We ran r²SCAN+rVV10 on a neutral C vacancy in CuC2N3 (space group Cmcm) (C-rich) and found that its defect formation energy is 0.8 eV.